Calculated properties

Compound & Space group & Functional & Result \\
\hline
NaTlNpBr6 & P-31c & r²SCAN+rVV10 & density of states effective mass for electrons 13 mₑ; conduction-band effective DOS at 300 K 1.1e+21 cm^-3; E(next same-spin CB) − E(lowest CB) 0.00 eV; energy separation to the opposite-spin conduction band minimum 0.62 eV; valence-band hole effective mass 2.1 mₑ; effective hole mass for density of states calculations 1.1 mₑ \\
Pr2TmCuS5 & Cmc2_1 & DFT-r2SCAN & density of states effective mass for electrons 2.5 mₑ; conduction-band effective DOS at 300 K 9.7e+19 cm^-3; splitting between the lowest and second-lowest conduction bands 0.21 eV; valence-band hole effective mass 0.81 mₑ; effective hole mass for density of states calculations 1.2 mₑ; N_v at 300 K 3.2e+19 cm^-3 \\
CaYFe2O6 & Pmn2_1 & r²SCAN+U & density of states effective mass for electrons 2.0 mₑ; conduction-band effective DOS at 300 K 7.1e+19 cm^-3; E(next same-spin CB) − E(lowest CB) 1.54 eV; valence-band hole effective mass 1.3 mₑ; effective hole mass for density of states calculations 1.9 mₑ; N_v at 300 K 6.7e+19 cm^-3 \\
KSeF6 & R-3m & DFT-r2SCAN & density of states effective mass for electrons 4.5 mₑ; conduction-band effective DOS at 300 K 2.4e+20 cm^-3; E(next same-spin CB) − E(lowest CB) 0.07 eV; valence-band hole effective mass 35 mₑ; effective hole mass for density of states calculations 17 mₑ; N_v at 300 K 1.7e+21 cm^-3 \\
LiMnFeF6 & P321 & r²SCAN+U & density of states effective mass for electrons 24 mₑ; conduction-band effective DOS at 300 K 2.9e+21 cm^-3; E(next same-spin CB) − E(lowest CB) 0.00 eV; energy separation to the opposite-spin conduction band minimum 3.25 eV; valence-band hole effective mass 3.4 mₑ; effective hole mass for density of states calculations 2.9 mₑ \\
Cs4(HSeO4)2(H3AsO4)(SeO4) & P2_1 & DFT-r2SCAN & density of states effective mass for electrons 0.60 mₑ; conduction-band effective DOS at 300 K 1.2e+19 cm^-3; splitting between the lowest and second-lowest conduction bands 0.49 eV; effective hole mass for density of states calculations 22 mₑ; N_v at 300 K 2.5e+21 cm^-3; E(VB) − E(VB−1) 0.00 eV \\
RbAg2Zn2Br7 & R32 & r²SCAN+rVV10 & density of states effective mass for electrons 0.39 mₑ; conduction-band effective DOS at 300 K 6.2e+18 cm^-3; splitting between the lowest and second-lowest conduction bands 0.72 eV; valence-band hole effective mass 1.5 mₑ; effective hole mass for density of states calculations 5.0 mₑ; N_v at 300 K 2.8e+20 cm^-3 \\
Fr2LiSmI6 & Fm-3m & r²SCAN+rVV10 & density of states effective mass for electrons 3.5 mₑ; conduction-band effective DOS at 300 K 1.6e+20 cm^-3; splitting between the lowest and second-lowest conduction bands 0.00 eV; valence-band hole effective mass 1.2 mₑ; effective hole mass for density of states calculations 5.1 mₑ; N_v at 300 K 2.9e+20 cm^-3 \\
PbCoOsO6 & P312 & r²SCAN+U & density of states effective mass for electrons 3.3 mₑ; conduction-band effective DOS at 300 K 1.5e+20 cm^-3; E(next same-spin CB) − E(lowest CB) 0.37 eV; valence-band hole effective mass 7.0 mₑ; effective hole mass for density of states calculations 3.9 mₑ; N_v at 300 K 1.9e+20 cm^-3 \\
KNi(SeO4)2 & P-1 & r²SCAN+U & density of states effective mass for electrons 17 mₑ; conduction-band effective DOS at 300 K 1.8e+21 cm^-3; E(next same-spin CB) − E(lowest CB) 1.83 eV; valence-band hole effective mass 3.3 mₑ; effective hole mass for density of states calculations 5.0 mₑ; N_v at 300 K 2.8e+20 cm^-3 \\
C6H5Cl2N & P2_1/c & r²SCAN+rVV10 & density of states effective mass for electrons 7.1 mₑ; conduction-band effective DOS at 300 K 4.7e+20 cm^-3; splitting between the lowest and second-lowest conduction bands 0.00 eV; valence-band hole effective mass 18 mₑ; effective hole mass for density of states calculations 13 mₑ; N_v at 300 K 1.2e+21 cm^-3 \\
CaEuH2Cl2 & P4mm & DFT-r2SCAN & density of states effective mass for electrons 0.45 mₑ; conduction-band effective DOS at 300 K 7.7e+18 cm^-3; E(next same-spin CB) − E(lowest CB) 1.03 eV; energy separation to the opposite-spin conduction band minimum 0.20 eV; effective hole mass for density of states calculations 36 mₑ; N_v at 300 K 5.5e+21 cm^-3 \\
C13H17ClN4O4 & P2_1 & r²SCAN+rVV10 & density of states effective mass for electrons 9.1 mₑ; conduction-band effective DOS at 300 K 6.9e+20 cm^-3; splitting between the lowest and second-lowest conduction bands 0.00 eV; valence-band hole effective mass 8.3 mₑ; effective hole mass for density of states calculations 8.6 mₑ; N_v at 300 K 6.3e+20 cm^-3 \\
BeP & C2/m & DFT-r2SCAN & density of states effective mass for electrons 0.63 mₑ; conduction-band effective DOS at 300 K 1.3e+19 cm^-3; splitting between the lowest and second-lowest conduction bands 3.18 eV; valence-band hole effective mass 0.38 mₑ; effective hole mass for density of states calculations 0.96 mₑ; N_v at 300 K 2.4e+19 cm^-3 \\
cesium lanthanum double tungstate (CsLaW2O8) & C2/c & DFT-r2SCAN & density of states effective mass for electrons 5.9 mₑ; conduction-band effective DOS at 300 K 3.6e+20 cm^-3; splitting between the lowest and second-lowest conduction bands 0.05 eV; valence-band hole effective mass 3.5 mₑ; effective hole mass for density of states calculations 4.4 mₑ; N_v at 300 K 2.3e+20 cm^-3 \\
Cu2B2SeS3 & C2 & DFT-r2SCAN & density of states effective mass for electrons 0.47 mₑ; conduction-band effective DOS at 300 K 8e+18 cm^-3; splitting between the lowest and second-lowest conduction bands 1.13 eV; valence-band hole effective mass 0.67 mₑ; effective hole mass for density of states calculations 0.84 mₑ; N_v at 300 K 1.9e+19 cm^-3 \\